Computed values

rhombohedral F6 Mo1 Tl3 (space group R-3)
functional: r2SCAN+U
remark: the magnetic order is undecided
magnetic moment per formula unit: 3.0 μB